Calculated properties

Crystal	Space group	Functional	Result
BaCaNiZn	R3m	r2SCAN+rVV10	abs(CQ) for Ca 0.312 MHz; Ca NQR frequency ν_NQR (highest line) 0.067 MHz; electric field gradient (EFG) Vzz at nickel nuclei 2.94 ×10²¹ V/m²; EFG asymmetry parameter η at the Ni site 0.00; abs(CQ) for Ni 11.5 MHz; Ni NQR frequency ν_NQR (highest line) 5.75 MHz
monoclinic Ga2La8Ge	#12	r2SCAN meta-GGA	abs(CQ) for Ge 23.3 MHz; Ge NQR frequency ν_NQR (highest line) 3.88 MHz
rhombohedral K3AsO3S	#161	r2SCAN meta-GGA	abs(CQ) for As 38.9 MHz; As NQR frequency ν_NQR (highest line) 19.5 MHz; electric field gradient (EFG) Vzz at oxygen nuclei 12.6 ×10²¹ V/m²; EFG asymmetry parameter η at the O site 0.05; abs(CQ) for O 7.82 MHz; O NQR frequency ν_NQR (highest line) 2.34 MHz
triclinic C17H12BrNO	#2	r2SCAN+rVV10	abs(CQ) for N 3.69 MHz; N NQR frequency ν_NQR (highest line) 2.97 MHz; electric field gradient (EFG) Vzz at bromine nuclei 73.0 ×10²¹ V/m²; EFG asymmetry parameter η at the Br site 0.08; abs(CQ) for Br 545 MHz; Br NQR frequency ν_NQR (highest line) 273 MHz